{"formula": "MgHfIrAl", "sg": "F-43m", "xc": "r2SCAN meta-GGA", "powder d [pm/V]": 14.3, "largest d with pump and harmonic polarised alike [pm/V]": 19.6, "refractive index": 4.051, "Miller ratio [pm/V]": 0.004}
{"formula": "Ba1 H2 O4 Sn2", "sg": "P2₁/m", "xc": "r2SCAN+rVV10", "powder d [pm/V]": 0.00, "largest d with pump and harmonic polarised alike [pm/V]": 0.00}
{"formula": "As4 Be1 Cd1 Ge2", "sg": "I4̄", "xc": "r2SCAN meta-GGA", "powder d [pm/V]": 137, "largest d with pump and harmonic polarised alike [pm/V]": 187, "Miller ratio [pm/V]": 0.079}
{"formula": "LaY3V4O16", "sg": "C222", "xc": "r2SCAN meta-GGA", "powder d [pm/V]": 0.23, "largest d with pump and harmonic polarised alike [pm/V]": 0.32, "Miller ratio [pm/V]": 0.009}
{"formula": "CaZrV2O8", "sg": "I-4m2", "xc": "r2SCAN meta-GGA", "powder d [pm/V]": 2.99, "largest d with pump and harmonic polarised alike [pm/V]": 4.09, "Miller ratio [pm/V]": 0.077}
{"formula": "CaAgScF6", "sg": "P42nm", "xc": "r2SCAN meta-GGA", "powder d [pm/V]": 0.45, "largest d with pump and harmonic polarised alike [pm/V]": 0.54, "Miller ratio [pm/V]": 0.203}
{"formula": "Al1 Ca2 In1 S5", "sg": "Cmc2₁", "xc": "r2SCAN meta-GGA", "powder d [pm/V]": 2.93, "largest d with pump and harmonic polarised alike [pm/V]": 5.06, "Miller ratio [pm/V]": 0.032}